DFT results

GaZn2AgSe4 (space group Cm, No. 8) by HSE06 with spin-orbit coupling where it matters, at 300 K => density of states effective mass for electrons m_de with the HSE06 hybrid functional 0.14 m_0
MoCa3N4 (space group Pmn2_1, No. 31) by HSE06 with spin-orbit coupling where it matters, at 300 K => density of states effective mass for electrons m_de with the HSE06 hybrid functional 1.74 m_0